Calculated properties

[DFT (PBEsol)] Ba3HfNb2O9 (space group P4/mmm): unit cell volume (15 atoms) = 206.2 Å³
[vdW-DF3-opt2] Au2BrCs3 (space group Immm): unit cell volume = 557.0 Å³, number of atoms in the cell = 12
[DFT (PBEsol)] Sr3AsCl3 (space group Pm-3m): unit cell volume = 218.7 Å³, number of formula units Z = 1, volume per atom = 31.24 Å³
[DFT (r2SCAN)] Ca2Mg6Zn3 (space group P-62m): volume of the conventional unit cell (11 atoms) = 265.9 Å³
[r2SCAN+rVV10] BaCsI3 (space group Cmcm): unit cell volume = 1012 Å³, number of atoms in the cell = 20, volume per atom = 50.60 Å³
[MACE-MPA-0 (machine-learned potential)] LaO4ScSr (space group I4mm): volume of the conventional unit cell (14 atoms) = 207.6 Å³
[SevenNet-0 (machine-learned potential)] MoMnFeAl (space group P4mm): unit-cell volume = 51.12 Å³, number of atoms in the cell = 4
[DFT (r2SCAN)] B5CN4 (space group Immm): unit cell volume = 384.0 Å³, number of formula units Z = 4